| Crystal | Space group | Theory | Energy loss at the strongest EEL peak by time-dependent density functional theory [eV] |
|---|---|---|---|
| MgCr2S4 | Fd-3m | time-dependent r2SCAN | 20.8 |